DFT results

DFT (LDA) predicts that Ca3InAsO3 (P63/mmc) has a cell volume of 344.5 Å³ and a number of formula units Z of 2. LAK gives epsilon-tellurium(IV) iodide a cell volume (80 atoms) of 3668 Å³ and a volume per atom of 45.85 Å³. DFT-r2SCAN gives AgZn2GaSe4 (I-4) a cell volume (16 atoms) of 380.3 Å³. PET-MAD-S 1.6 (machine-learned potential) gives Ta2NbC3 (P-3m1) a cell volume (Z = 1) of 67.06 Å³ and a volume per atom of 11.18 Å³. MACE-MPA-0 (machine-learned potential) predicts that yttrium orthoscandate (P63/mmc) has a cell volume of 138.6 Å³, a number of formula units Z of 2 and a volume per atom of 13.86 Å³. PET-OMAD-S (machine-learned potential) predicts that Sn2GeSi2 (Imm2) has a cell volume of 516.7 Å³ and a number of formula units Z of 4. DFT-PBE predicts that Cs3La3Si2Br4 (Cc) has a cell volume of 2016 Å³ and a number of atoms in the cell of 48. DFT-r2SCAN gives Pd7ZnAs2 (I4/mmm) a cell volume of 316.4 Å³ and a number of formula units Z of 2. DFT-r2SCAN predicts that A15 Ta3Ge has a cell volume (Z = 2) of 136.3 Å³. SevenNet-l3i5 (machine-learned potential) predicts that Tl2CdPbBr6 (R3) has a cell volume (hexagonal axes) of 1113 Å³, a number of atoms in the cell of 30 and a volume per atom of 37.11 Å³. DFT-r2SCAN predicts that Ca2Mg2Ni15 (R-3m) has a cell volume (hexagonal axes) of 733.6 Å³ and a number of atoms in the cell of 57. DFT-PBE predicts that Li6MnCl8 (Fm-3m) has a cell volume (60 atoms) of 1116 Å³. DFT-PBE gives Sc2Zr3Al3 (Amm2) a cell volume (Z = 2) of 332.7 Å³ and a volume per atom of 20.80 Å³. DFT-r2SCAN predicts that antiperovskite Sc3AlN has a cell volume (Z = 1) of 85.40 Å³. DFT-PBEsol gives HfIrGe (Pnma) a cell volume (12 atoms) of 194.4 Å³. HISS gives Ta2NbN3 (Amm2) a cell volume (12 atoms) of 126.9 Å³. RPBE gives w-boron nitride a cell volume (Z = 2) of 24.10 Å³. DFT-r2SCAN gives lithium orthotellurate (R-3) a cell volume (hexagonal axes, Z = 3) of 374.4 Å³. r2SCAN+rVV10 predicts that ordered Mg0.25Cd0.75Se0.25Te0.5S0.25 (Pm) has a cell volume of 240.2 Å³ and a number of atoms in the cell of 8. PET-OMat-S+D3(BJ) (machine-learned potential) predicts that Cu2CaGeTe4 (I-42m) has a cell volume (16 atoms) of 471.0 Å³. DFT-r2SCAN predicts that Sr2NiPd4Ga3 (P-4m2) has a cell volume of 192.7 Å³ and a number of formula units Z of 1. DFT-r2SCAN predicts that Ca2MgAu3Ge4 (P-4m2) has a cell volume (Z = 1) of 205.6 Å³. MACE-MPA-0 (machine-learned potential) gives Nb2Mo4Co7 (R3m) a cell volume (hexagonal axes, 39 atoms) of 507.1 Å³ and a volume per atom of 13.00 Å³. DFT-r2SCAN gives dimagnesium silicate (Imma) a cell volume (28 atoms) of 268.9 Å³ and a volume per atom of 9.602 Å³.